Within HSE06, CsCu3Sc2S5 (Cmcm) is found to have a calculated VBM–CBM gap of 2.1 eV.